Computed values

At the PET-OMAD-S+D3(BJ) (machine-learned potential) level, NaCa2SbO (P4/mmm) shows a bulk modulus B of 60 GPa.

According to DFT (r2SCAN), strontium hexagallate (P6_3mc) has a bulk modulus B of 188 GPa.

At the DFT (r2SCAN) level, BaMg6Zn4 (P-6m2) shows a bulk modulus B of 44 GPa.

At the DFT (r2SCAN) level, inverse spinel magnesium indium oxide (Imma) shows a bulk modulus B of 156 GPa.

According to r2SCAN+rVV10, C8H24N2O4S (P4_2/nmc) has a bulk modulus B of 20 GPa.

According to DFT (r2SCAN), Zr4GeSb7 (Pm) has a bulk modulus B of 93 GPa.

According to DFT (r2SCAN), TaOsC (P3) has a bulk modulus B of 336 GPa.

According to DFT (r2SCAN), EuPd2Si2 (I4/mmm) has a bulk modulus B of 116 GPa.